DFT results

Within DFT (r2SCAN), monoclinic La4O13Si4 (Pc) is found to have a unit cell volume of 611.9 Å³ and a number of atoms in the cell of 42.
Within r2SCAN+rVV10, triclinic CuH2O12Se4Sr2 (P-1) is found to have a unit cell volume (21 atoms) of 291.3 Å³ and a volume per atom of 13.87 Å³.
Within r2SCAN+rVV10, monoclinic Br6KPdTl (C2) is found to have a unit cell volume of 587.3 Å³ and a number of formula units Z of 2.
Within r2SCAN+rVV10, Sr4C13P2 (P-3) is found to have a unit cell volume of 581.8 Å³ and a number of atoms in the cell of 38.